Calculated properties

| crystal | symmetry | functional | remark | result |
|---|---|---|---|---|
| K<sub>5</sub>V<sub>3</sub>F<sub>14</sub> | Cccm | r2SCAN+U | - | second-order elastic constant C<sub>44</sub> 19.3 GPa; second-order elastic constant C<sub>55</sub> 18.2 GPa; second-order elastic constant C<sub>66</sub> 31.6 GPa |
| Sr<sub>2</sub>MnMoO<sub>6</sub> | P2<sub>1</sub>/c | r2SCAN+U | - | second-order elastic constant C<sub>46</sub> 0.7 GPa |
| Na<sub>3</sub>NpO<sub>4</sub>(OH)<sub>2</sub>·2H<sub>2</sub>O | P2<sub>1</sub>/c | r2SCAN meta-GGA | - | second-order elastic constant C<sub>46</sub> -1.4 GPa |
| Sr<sub>3</sub>Ca<sub>3</sub>As<sub>4</sub>P<sub>2</sub> | P-62m | r2SCAN+rVV10 and r2SCAN | - | second-order elastic constant C<sub>11</sub> 87.9 GPa; second-order elastic constant C<sub>12</sub> 33.7 GPa; second-order elastic constant C<sub>13</sub> 27.5 GPa; second-order elastic constant C<sub>33</sub> 96.1 GPa; second-order elastic constant C<sub>44</sub> 31.5 GPa |
| Tm2Mo3Si4 | P21/c | r2SCAN meta-GGA | - | second-order elastic constant C<sub>11</sub> 303 GPa; second-order elastic constant C<sub>12</sub> 118 GPa; second-order elastic constant C<sub>13</sub> 95.0 GPa; second-order elastic constant C<sub>22</sub> 299 GPa; second-order elastic constant C<sub>23</sub> 89.2 GPa; second-order elastic constant C<sub>33</sub> 333 GPa |
| Y<sub>2</sub>Pt<sub>4</sub>AgGa<sub>3</sub> | P-4m2 | r2SCAN meta-GGA | - | second-order elastic constant C<sub>11</sub> 158 GPa; second-order elastic constant C<sub>12</sub> 130 GPa; second-order elastic constant C<sub>13</sub> 119 GPa; second-order elastic constant C<sub>33</sub> 176 GPa; second-order elastic constant C<sub>44</sub> 23.2 GPa; second-order elastic constant C<sub>66</sub> 67.5 GPa |
| Ba3Bi2S7 | C2/m | r2SCAN+rVV10 | - | second-order elastic constant C<sub>44</sub> 14.9 GPa; second-order elastic constant C<sub>55</sub> 19.6 GPa; second-order elastic constant C<sub>66</sub> 17.6 GPa; second-order elastic constant C<sub>15</sub> -4.5 GPa; second-order elastic constant C<sub>25</sub> 0.2 GPa; second-order elastic constant C<sub>35</sub> -1.3 GPa |
| CuAsO<sub>3</sub> | R-3 | r2SCAN meta-GGA | elastically unstable | second-order elastic constant C<sub>15</sub> -9.0 GPa |
| HgCdSe<sub>2</sub> | Pmn2<sub>1</sub> | r2SCAN+rVV10 | - | second-order elastic constant C<sub>44</sub> 10.9 GPa; second-order elastic constant C<sub>55</sub> 11.3 GPa; second-order elastic constant C<sub>66</sub> 11.9 GPa |
| Sr<sub>2</sub>In<sub>2</sub>Bi<sub>2</sub>Sb | C2/m | r2SCAN+rVV10 | - | second-order elastic constant C<sub>46</sub> 1.4 GPa |
| Pd<sub>3</sub>S | Cmcm | r2SCAN meta-GGA | - | second-order elastic constant C<sub>44</sub> 39.4 GPa; second-order elastic constant C<sub>55</sub> 38.1 GPa; second-order elastic constant C<sub>66</sub> 65.3 GPa |
| NbMoS<sub>4</sub> | Pm | r2SCAN+rVV10 | - | second-order elastic constant C<sub>11</sub> 213 GPa; second-order elastic constant C<sub>12</sub> 53.0 GPa; second-order elastic constant C<sub>13</sub> 9.2 GPa; second-order elastic constant C<sub>22</sub> 215 GPa; second-order elastic constant C<sub>23</sub> 9.2 GPa; second-order elastic constant C<sub>33</sub> 51.9 GPa |
| Ti<sub>6</sub>GeSi<sub>2</sub> | P-62m | r2SCAN meta-GGA | - | second-order elastic constant C<sub>11</sub> 270 GPa; second-order elastic constant C<sub>12</sub> 91.8 GPa; second-order elastic constant C<sub>13</sub> 100 GPa; second-order elastic constant C<sub>33</sub> 195 GPa; second-order elastic constant C<sub>44</sub> 99.7 GPa |
| Hf<sub>2</sub>Rh<sub>9</sub>Sn | P4/mmm | r2SCAN meta-GGA | - | second-order elastic constant C<sub>11</sub> 334 GPa; second-order elastic constant C<sub>12</sub> 180 GPa; second-order elastic constant C<sub>13</sub> 186 GPa; second-order elastic constant C<sub>33</sub> 327 GPa; second-order elastic constant C<sub>44</sub> 146 GPa; second-order elastic constant C<sub>66</sub> 143 GPa |
| Cu<sub>2</sub>ZnSnSe<sub>3</sub>S | P1 | r2SCAN meta-GGA | - | second-order elastic constant C<sub>45</sub> -0.3 GPa; second-order elastic constant C<sub>46</sub> -0.7 GPa; second-order elastic constant C<sub>56</sub> 0.0 GPa |
| Zr<sub>5</sub>Sb | Cmmm | r2SCAN meta-GGA | - | second-order elastic constant C<sub>11</sub> 124 GPa; second-order elastic constant C<sub>12</sub> 70.0 GPa; second-order elastic constant C<sub>13</sub> 110 GPa; second-order elastic constant C<sub>22</sub> 148 GPa; second-order elastic constant C<sub>23</sub> 71.8 GPa; second-order elastic constant C<sub>33</sub> 125 GPa |
| EuCu<sub>2</sub>Ge<sub>2</sub> | I4/mmm | r2SCAN meta-GGA | - | second-order elastic constant C<sub>11</sub> 171 GPa; second-order elastic constant C<sub>12</sub> 27.5 GPa; second-order elastic constant C<sub>13</sub> 64.1 GPa; second-order elastic constant C<sub>33</sub> 151 GPa; second-order elastic constant C<sub>44</sub> 56.3 GPa; second-order elastic constant C<sub>66</sub> 40.5 GPa |
| K<sub>2</sub>Cu<sub>5</sub>(OH)<sub>4</sub>Cl<sub>8</sub>·2H<sub>2</sub>O | Pc | r2SCAN meta-GGA | - | second-order elastic constant C<sub>46</sub> 1.4 GPa |
| Cr<sub>2</sub>Ni<sub>9</sub>Ge | P4/mmm | r2SCAN meta-GGA | - | second-order elastic constant C<sub>11</sub> 276 GPa; second-order elastic constant C<sub>12</sub> 153 GPa; second-order elastic constant C<sub>13</sub> 167 GPa; second-order elastic constant C<sub>33</sub> 262 GPa; second-order elastic constant C<sub>44</sub> 138 GPa; second-order elastic constant C<sub>66</sub> 139 GPa |
| LaYPd2 | Amm2 | r2SCAN meta-GGA | - | second-order elastic constant C<sub>44</sub> 22.9 GPa; second-order elastic constant C<sub>55</sub> 34.8 GPa; second-order elastic constant C<sub>66</sub> 28.4 GPa |
| Zn5Al4 | I4/mmm | r2SCAN meta-GGA | - | second-order elastic constant C<sub>11</sub> 129 GPa; second-order elastic constant C<sub>12</sub> 93.1 GPa; second-order elastic constant C<sub>13</sub> 51.9 GPa; second-order elastic constant C<sub>33</sub> 165 GPa; second-order elastic constant C<sub>44</sub> 18.4 GPa; second-order elastic constant C<sub>66</sub> 61.6 GPa |
| Sc2IrPt3Si4 | P-4m2 | r2SCAN meta-GGA | - | second-order elastic constant C<sub>11</sub> 253 GPa; second-order elastic constant C<sub>12</sub> 143 GPa; second-order elastic constant C<sub>13</sub> 157 GPa; second-order elastic constant C<sub>33</sub> 267 GPa; second-order elastic constant C<sub>44</sub> 59.8 GPa; second-order elastic constant C<sub>66</sub> 101 GPa |
| Y2ZnIn2 | C2/m | r2SCAN meta-GGA | - | second-order elastic constant C<sub>44</sub> 57.2 GPa; second-order elastic constant C<sub>55</sub> 39.4 GPa; second-order elastic constant C<sub>66</sub> 41.0 GPa; second-order elastic constant C<sub>15</sub> 5.2 GPa; second-order elastic constant C<sub>25</sub> 2.0 GPa; second-order elastic constant C<sub>35</sub> 0.5 GPa |
| Li<sub>5</sub>Fe<sub>5</sub>Si<sub>7</sub>O<sub>24</sub> | P1 | r2SCAN+U | - | second-order elastic constant C<sub>45</sub> 0.1 GPa; second-order elastic constant C<sub>46</sub> -1.5 GPa; second-order elastic constant C<sub>56</sub> 0.7 GPa |